Computed values

HSE06 gives Sr on La's site next to Y on La's site in hexagonal La2O3 [P-3m1] (remark: the host may rearrange around Sr_La–Y_La(+1); the host may rearrange around Sr_La(+1)) a binding energy of the complex (positive if bound) for Fermi level at the host's own trapped hole's level of 0.09 eV.
HSE06 predicts that C on Si's site next to a vacancy of Si in β-Si3N4 [P63/m] (remark: C_Si–v_Si(+2) can rearrange into a lower defect; the host may rearrange around C_Si–v_Si(+2); C_Si–v_Si can rearrange into a lower defect; v_Si can rearrange into a lower defect) has a binding energy of the complex (positive if bound) for E<sub>F</sub> at the VBM of 2.90 eV.
r2SCAN gives In on Ge's site next to interstitial Li in diamond-cubic Ge [Fd-3m] a binding energy of the complex (positive if bound) for In<sub>Ge</sub><sup>-</sup> + Li<sub>i</sub><sup>+</sup> → (In<sub>Ge</sub>–Li<sub>i</sub>)<sup>0</sup> of 0.36 eV.
HSE06 gives a Li–N defect pair (Li<sub>i</sub>–N<sub>O</sub>) in baddeleyite-type hafnium dioxide a binding energy of the complex (positive if bound) for N<sub>O</sub><sup>2+</sup> + Li<sub>i</sub><sup>+</sup> → (N<sub>O</sub>–Li<sub>i</sub>)<sup>3+</sup> of -0.48 eV, a binding energy of the complex (positive if bound) for N<sub>O</sub><sup>+</sup> + Li<sub>i</sub><sup>+</sup> → (N<sub>O</sub>–Li<sub>i</sub>)<sup>2+</sup> of -0.08 eV and a binding energy of the complex (positive if bound) for N<sub>O</sub><sup>-</sup> + Li<sub>i</sub><sup>+</sup> → (N<sub>O</sub>–Li<sub>i</sub>)<sup>0</sup> of 0.38 eV.
r2SCAN predicts that a N–Sn defect pair (N<sub>i</sub>–Sn<sub>Ga</sub>) in wurtzite gallium(III) nitride has a binding energy of the complex (positive if bound) for Sn<sub>Ga</sub><sup>+</sup> + N<sub>i</sub><sup>+</sup> → (Sn<sub>Ga</sub>–N<sub>i</sub>)<sup>2+</sup> of -0.88 eV, a binding energy of the complex (positive if bound) for Sn<sub>Ga</sub><sup>+</sup> + N<sub>i</sub><sup>0</sup> → (Sn<sub>Ga</sub>–N<sub>i</sub>)<sup>+</sup> of -0.22 eV and a binding energy of the complex (positive if bound) for Sn<sub>Ga</sub><sup>+</sup> + N<sub>i</sub><sup>-</sup> → (Sn<sub>Ga</sub>–N<sub>i</sub>)<sup>0</sup> of 0.59 eV.
HSE06 gives a N–Ca defect pair (N<sub>O</sub>–Ca<sub>Ga</sub>) in β-gallia a binding energy of the complex (positive if bound) for Ca<sub>Ga</sub><sup>-</sup> + N<sub>O</sub><sup>4+</sup> → (Ca<sub>Ga</sub>–N<sub>O</sub>)<sup>3+</sup> of 1.55 eV, a binding energy of the complex (positive if bound) for Ca<sub>Ga</sub><sup>-</sup> + N<sub>O</sub><sup>0</sup> → (Ca<sub>Ga</sub>–N<sub>O</sub>)<sup>-</sup> of -0.52 eV and a binding energy of the complex (positive if bound) for Ca<sub>Ga</sub><sup>-</sup> + N<sub>O</sub><sup>-</sup> → (Ca<sub>Ga</sub>–N<sub>O</sub>)<sup>2-</sup> of -0.98 eV.
r2SCAN gives Be on Al's site next to interstitial H in zinc-blende AlAs [F-43m] (remark: Be_Al–H_i(-2) is lower with its parts further apart) a binding energy of the complex (positive if bound) for Be<sub>Al</sub><sup>-</sup> + H<sub>i</sub><sup>-</sup> → (Be<sub>Al</sub>–H<sub>i</sub>)<sup>2-</sup> of -0.38 eV.
HSE06 predicts that a H–Ge defect pair (H<sub>i</sub>–Ge<sub>C</sub>) in C (carbon) [Fd-3m] has a binding energy of the complex (positive if bound) for Ge<sub>C</sub><sup>0</sup> + H<sub>i</sub><sup>+</sup> → (Ge<sub>C</sub>–H<sub>i</sub>)<sup>+</sup> of 0.27 eV and a binding energy of the complex (positive if bound) for Ge<sub>C</sub><sup>0</sup> + H<sub>i</sub><sup>-</sup> → (Ge<sub>C</sub>–H<sub>i</sub>)<sup>-</sup> of -0.32 eV.
HSE06 predicts that a Zn–Si defect pair (Zn<sub>Ga</sub>–Si<sub>Ga</sub>) in InGaZnO<sub>4</sub> (IGZO) [P2/m] (ordered arrangement of the alloy atoms) has a binding energy of the complex (positive if bound) for Si<sub>Ga</sub><sup>+</sup> + Zn<sub>Ga</sub><sup>0</sup> → (Si<sub>Ga</sub>–Zn<sub>Ga</sub>)<sup>+</sup> of 0.25 eV and a binding energy of the complex (positive if bound) for Si<sub>Ga</sub><sup>+</sup> + Zn<sub>Ga</sub><sup>-</sup> → (Si<sub>Ga</sub>–Zn<sub>Ga</sub>)<sup>0</sup> of 0.57 eV.
PBE0 gives C on Al's site next to Ge on Al's site in alpha-Al2O3 [R-3c] (remark: C_Al–Ge_Al(-6) has rearranged away from the named sites; some electrons of C_Al–Ge_Al(-6) may be the host's own; C_Al–Ge_Al(-6) may not be converged; the host may rearrange around C_Al(-3); some electrons of Ge_Al(-3) may be the host's own) a binding energy of the complex (positive if bound) for C<sub>Al</sub><sup>3-</sup> + Ge<sub>Al</sub><sup>3-</sup> → (C<sub>Al</sub>–Ge<sub>Al</sub>)<sup>6-</sup> of 1.72 eV.
PBE0 gives a Si–N defect pair (Si<sub>Zr</sub>–N<sub>O</sub>) in monoclinic zirconium oxide (remark: the host may rearrange around N_O(+3)) a binding energy of the complex (positive if bound) for N<sub>O</sub><sup>3+</sup> + Si<sub>Zr</sub><sup>0</sup> → (N<sub>O</sub>–Si<sub>Zr</sub>)<sup>3+</sup> of 2.59 eV.
HSE06 predicts that a vacancy–Al defect pair (Vac<sub>Zn</sub>–Al<sub>Zn</sub>) in cubic zinc(II) selenide has a binding energy of the complex (positive if bound) for E<sub>F</sub> at midgap of 0.85 eV, a binding energy of the complex (positive if bound) for E<sub>F</sub> at the CBM of 0.85 eV and a binding energy of the complex (positive if bound) for neutral pair from neutral constituents of 2.37 eV.